Calculated properties

- AgMgZn4 (space group No. 216): r2SCAN meta-GGA elastic constant (C11) 134 GPa, elastic constant (C12) 65.6 GPa, elastic constant (C44) 55.5 GPa
- MgIn/gallium nitride (000-1) stack: r2SCAN with HSE06 band edges (remark: this method failed its lab check) electron barrier -0.27 eV, hole barrier 3.42 eV
- Co4Si (space group I4/m): r2SCAN+SOC orbital moments (spins along c, Co) 0.059 μB, orbital moments (spins along a, Co) 0.057 μB
- MnSe4Te (space group No. 10): r2SCAN+rVV10 electrons per atom (filled shells, Mn 3d) 5.3, band centre from the Fermi level (filled shells, Mn 3d) -3.55 eV, electrons per atom (filled shells, Te 5s) 1.9, band centre from the Fermi level (filled shells, Te 5s) -11.83 eV, electrons per atom (filled shells, Te 5p) 3.2, electrons per atom (filled shells, Se 4p) 4.4
- As5Ca8S (space group No. 82): r2SCAN+rVV10 volume 25 Å³ per atom
- hexagonal GaN, defect pair of Zn incorporated on the Ga sublattice and Li incorporated on the Ga sublattice: HSE06 hybrid DFT transition level above valence band (-1/-2) 1.03 eV, transition level below conduction band (-1/-2) 2.17 eV, transition level above valence band (-2/-3) 2.01 eV, transition level below conduction band (-2/-3) 1.19 eV
- niobium monoboride (001)/praseodymium oxytelluride (101) stack: r2SCAN+rVV10 shortest distance across 2.02 Å, interface dipole 1.79 eV
- BKS3 (space group No. 14): r2SCAN meta-GGA mean electron effective mass 3.00 electron masses